## CdBa₅ [C2/m, monoclinic]
PBEsol results
unit cell volume: 602.7 Å³
number of formula units Z: 2
volume per atom: 50.22 Å³

## strontium sulphate (SrSO₄) [Ia-3d, cubic]
PBEsol results
unit cell volume (144 atoms): 2026 Å³

## silicon dioxide (SiO₂) [Ima2, orthorhombic]
PET-OMAD-S (machine-learned potential) results
unit cell volume (24 atoms): 435.9 Å³

## InCa₂KBr₆ [R3, rhombohedral]
LDA results
unit cell volume (hexagonal axes, 30 atoms): 955.8 Å³